Calculated properties

| Formula | Symmetry | Method | Result |
|---|---|---|---|
| VNb2Pt | P42/mmc | LDA | unit cell volume (Z = 2) 126.0 Å³ |
| HgTa4Te2 | I4/mmm | r2SCAN | unit cell volume 322.4 Å³; number of atoms in the cell 14 |
| AlIn3N4 | Pm | r2SCAN | unit cell volume 113.5 Å³; number of atoms in the cell 8; volume per atom 14.18 Å³ |
| FeMnRu4Ta2 | I4/mmm | PET-OMat-S (machine-learned potential) | unit cell volume 235.7 Å³; number of atoms in the cell 16 |
| Al3B5N4P4 | Cm | PBE+D3(BJ) | unit cell volume (32 atoms) 373.7 Å³ |
| CuPt2Zn | P4/mmm | r2SCAN | unit cell volume (Z = 3) 164.3 Å³ |
| GaP | P42/mnm | r2SCAN+D3(BJ) | unit cell volume 171.3 Å³; number of atoms in the cell 8 |
| LaNiO3 | Imma | MACE-MPA-0 (machine-learned potential) | unit cell volume 237.9 Å³; number of atoms in the cell 20 |